When FeSi-type ruthenium monosilicide is calculated with DFT-LDA, the cell volume is 101.8 Å³ and the number of atoms in the cell is 8.
When W3Ta2 (Fmmm) is calculated with DFT (PBEsol), the cell volume V (20 atoms) is 326.8 Å³.